DFT results

Within HSE06, PtVO₄ (platinum vanadium oxide) [I4₁md] is found to have a unit cell volume (24 atoms) of 244.6 Å³.
Sr2YScPt4Zn2 [C222] was studied in HSE06, where its unit cell volume (Z = 2) equals 445.6 Å³.
Hg₃Cl₂ (mercury chloride) [Fdd2] was studied in r2SCAN+D4, where its unit cell volume equals 1160 Å³ and its number of formula units Z equals 8.
BaNi₂P₂ (barium nickel phosphide) [I4/mmm] was studied in PBE, where its unit cell volume equals 186.1 Å³, its number of atoms in the cell equals 10 and its volume per atom equals 18.61 Å³.
Within PET-OMAD-S (machine-learned potential), ordered Ta₀.₅Nb₀.₅N [P6̄m2] is found to have a unit cell volume of 41.76 Å³ and a number of atoms in the cell of 4.
Within r2SCAN, TaNbP2 [P-6m2] is found to have a unit cell volume of 190.7 Å³ and a number of formula units Z of 3.
Ta3Sb4 [C2/m] was studied in r2SCAN+rVV10, where its unit cell volume (Z = 2) equals 314.6 Å³.
KAgTe (potassium silver telluride) [P4/nmm] was studied in PET-OMAD-S (machine-learned potential), where its unit cell volume equals 175.4 Å³ and its number of formula units Z equals 2.
Zr₂Sn₃Se₁₀ (zirconium tin selenide) [C2/m] was studied in HSE06+D3, where its unit cell volume (Z = 2) equals 796.2 Å³.
Mo2CoIr5 [Amm2] was studied in r2SCAN, where its unit cell volume equals 224.8 Å³ and its number of atoms in the cell equals 16.
Within LAK, SnSi₉ (tin silicide) [I4̄m2] is found to have a unit cell volume of 435.6 Å³ and a number of formula units Z of 2.
TlPrHgTe₃ (thallium praseodymium mercury telluride) [Pnma] was studied in r2SCAN+rVV10, where its unit cell volume equals 809.8 Å³, its number of formula units Z equals 4 and its volume per atom equals 33.74 Å³.